r2SCAN predicts that SnV2Nb (Ama2) has a distance to the convex hull of 44 meV/atom, a cohesive energy of 4.89 eV/atom, a N(EF) of 0.75 per eV per atom, an unenhanced Sommerfeld coefficient γ of 7.12 mJ/(mol K²), a ρ of 7.79 g/cm³ and an E_form (SOC) of -0.129 eV/atom. r2SCAN+rVV10 predicts that Cs2RbTl2Br7 (I4/mmm) has a distance to the convex hull of 52 meV/atom, a cohesive energy of 2.82 eV/atom, a N(EF) of 0.19 per eV per atom, an unenhanced Sommerfeld coefficient γ of 5.3 mJ/(mol K²), a ρ of 4.63 g/cm³ and an E_form (SOC) of -1.345 eV/atom.